Formula & Theory & ²E level [eV] & Franck–Condon excitation energy of the ⁴T_2 state [eV] & Optical emission energy [eV] \\
\hline
Rb$_{2}$NaAlF$_{6}$:Cr3+ (3.2 GPa) & embedded-cluster CASCI(3,5) on r2SCAN orbitals & 1.966 & 1.830 & 1.512 \\
Rb$_{2}$NaScF$_{6}$:Cr3+ (3 GPa) & VASP and PySCF (embedded CASSCF) & 2.443 & 1.803 & 1.485 \\